DFT results

Ca3Cu2O5 (Immm) (temperature: 300, mass of: Ca, mass: 87.6) was studied in Boltzmann equation in r2SCAN+U, with Ca's mass set to 87.6 (remark: without scattering by spins), where its average lattice thermal conductivity at room temperature (BTE, r2SCAN+U) with the atomic mass of one element changed equals 5.76 W/mK, its maximum directional κ_lat at room temperature from the phonon BTE with r²SCAN+U force constants and an artificial mass for one element equals 6.70 W/mK, its κ_lat along the lowest-conductivity axis (T = 300 K, BTE, r²SCAN+U, mass of one atomic species changed) equals 5.03 W/mK, its lattice thermal conductivity anisotropy ratio κ_max/κ_min at room temperature (BTE, r2SCAN+U, one element's mass changed) equals 1.33, its average κ_L without isotope scattering at room temperature (r2SCAN+U BTE, one element's mass changed) equals 5.80 W/mK and its κ_L along a at room temperature (r2SCAN+U BTE, one element's mass changed) equals 5.55 W/mK.